Simulation summary

trigonal Mo2NbCN2 [P3m1] by GGA-PBEsol => enthalpy of formation -0.64 eV atom⁻¹
monoclinic CoF4 [P2_1/c] by r2SCAN meta-GGA => enthalpy of formation -1.81 eV atom⁻¹
InBP2 [P-4m2] by DFT-LDA => enthalpy of formation 0.03 eV atom⁻¹
orthorhombic In2TiO5 [Imm2] by optB86b-vdW => enthalpy of formation -2.22 eV atom⁻¹
tetragonal KTi2Sb2H [P4/mmm] by r2SCAN+rVV10 => enthalpy of formation -0.55 eV atom⁻¹
Mg2TiS4 [Cmm2] by HSE06 hybrid DFT => enthalpy of formation -1.51 eV atom⁻¹
tetragonal Tl2SbF5 [P4mm] by vdW-DF-cx => enthalpy of formation -2.01 eV atom⁻¹
monoclinic ordered Mg3Sb1.5As0.5 [Cm] by PET-OMAD-S (machine-learned potential) => enthalpy of formation -0.43 eV atom⁻¹
orthorhombic NbPtGe [Pnma] by GGA-PBEsol => enthalpy of formation -0.59 eV atom⁻¹
orthorhombic CsNdMgTe3 [Cmcm] by GGA-PBE => enthalpy of formation -1.25 eV atom⁻¹
tetragonal Mg2Pt3AlGe3 [I-4m2] by r2SCAN meta-GGA => enthalpy of formation -0.65 eV atom⁻¹
Mg2ZnIn [Fm-3m] by r2SCAN meta-GGA => enthalpy of formation -0.06 eV atom⁻¹
trigonal LiBiTe2 [P3m1] by r2SCAN+rVV10 => enthalpy of formation -0.58 eV atom⁻¹
triclinic CaLaFe2O6 [P-1] by r2SCAN meta-GGA => enthalpy of formation -2.53 eV atom⁻¹
rhombohedral ScInF6 [R-3] by GGA-PBE => enthalpy of formation -3.23 eV atom⁻¹
trigonal RuMoCSi [P3m1] by MACE-MPA-0 (machine-learned potential) => enthalpy of formation -0.09 eV atom⁻¹
cubic ordered Mg1.5Zn1.5N2 [I2_13] by HSE06 hybrid DFT => enthalpy of formation -0.40 eV atom⁻¹
PbSnSe2Te, sheet by PET-OMat-S (machine-learned potential) (remark: doubtful: it includes the strain energy of another functional's geometry) => enthalpy of formation -0.28 eV atom⁻¹
monoclinic La2MnFeO6 [P2_1/c] by r2SCAN meta-GGA => enthalpy of formation -2.88 eV atom⁻¹
YBiSe3 [P2/m] by GGA-PBE => enthalpy of formation -1.12 eV atom⁻¹
tetragonal GeS2 [I-42d] by r2SCAN+rVV10 => enthalpy of formation -0.40 eV atom⁻¹ [experiment: GeS2 (phase not stated): formation enthalpy -0.4332 eV/atom (298 K)]
rhombohedral WTiN [R3m] by SevenNet-l3i5 (machine-learned potential) => enthalpy of formation -0.72 eV atom⁻¹
2H β-GaSe by PBEsol+D3(BJ) => enthalpy of formation -0.55 eV atom⁻¹ [experiment: GaSe (phase not stated): formation enthalpy -38.5 kcal/mol (298 K)]
tetragonal Ta3W6As [P4/mmm] by r2SCAN meta-GGA => enthalpy of formation -0.01 eV atom⁻¹